Calculated properties

When orthorhombic Ni3B(010) on fcc Cu(111) is calculated with r2SCAN+rVV10, the work of interfacial separation is 4.19 J/m², the smallest cross-interface atomic separation is 2.36 angstrom and the contact potential is -0.0758 eV.